[r²SCAN+rVV10] RbSbS2 (P-1, triclinic), neutral Vac_S defect, Wyckoff position 2i (0.29, 0.38, 0.62), S-rich limit: ΔE_f = 1.55 eV